DFT results

crystal, space group, case, method, result
tetragonal RbFeF₄, P4/mbm, -, r2SCAN+U, mean spins with what they induce (Fe) 5 μB
orthorhombic CrSb₂(110), Pnnm, "top layer Sb, then Sb and 2 Cr", r2SCAN, outer atoms move out from slab middle (Sb) -0.51 Å
tetragonal Ti₃Fe₂Cu, P4/mmm, -, r2SCAN, bulk modulus 126 GPa
orthorhombic TlCuUTe₃, Cmcm, -, r2SCAN+rVV10, field gradient Vzz (Tl) -4.03 ×10²¹ V/m²; field gradient's asymmetry (Tl) 0.49; field gradient Vzz (Cu) -0.50 ×10²¹ V/m²; field gradient's asymmetry (Cu) 0.17; quadrupole coupling size (Cu) 2.69 MHz; highest NQR line (Cu) 1.35 MHz
WNi9In2, P4/mmm, -, r2SCAN, resistivity times mean free path along worst axis 69.4 ×10⁻¹⁶ Ω m²
tetragonal Au₃Bi, I4/mmm, -, PBEsol, density of states within about 0.2 eV of the Fermi level 0.429 states/eV per atom; mean Fermi velocity 6.943 10⁵ m/s
monoclinic Sn₂PbGeSe₂Te₂, Pm, (001)-plane biaxial strain: +1.6%, HSE06, calculated band gap 0.76 eV
Li2HfTeO6, R3, -, r2SCAN, bulk modulus 139 GPa